| Formula | Space group | Functional | Result |
|---|---|---|---|
| GaScO3 | Cm | PET-OMAD-S (machine-learned potential) | volume of the unit cell 222.8 Å³; number of atoms in the cell 20 |
| CsGe2Nb8Te8 | P422 | r²SCAN+rVV10 | unit cell volume 527.1 Å³; number of atoms in the cell 19 |
| TiW2Ta | Imm2, orthorhombic | r2SCAN meta-GGA | unit cell volume (8 atoms) 131.8 Å³; volume per atom 16.47 Å³ |
| Ni2YLu | Pmc2_1, orthorhombic | r2SCAN meta-GGA | unit cell volume (8 atoms) 154.0 Å³ |
| AlCoMo2 | F-43m, cubic | MACE-MPA-0 (machine-learned potential) | unit cell volume (16 atoms) 223.1 Å³; volume per atom 13.95 Å³ |
| Ga3AlSeTe2S3 | Cm | DFT (PBEsol) | cell volume 504.4 Å³; number of atoms in the cell 20 |
| CoSrO2 | Fdd2, orthorhombic | r²SCAN+U | unit-cell volume (32 atoms) 447.7 Å³ |
| AuNi2Si | Fm-3m | r2SCAN meta-GGA | volume of the unit cell 200.6 Å³; number of formula units Z 4 |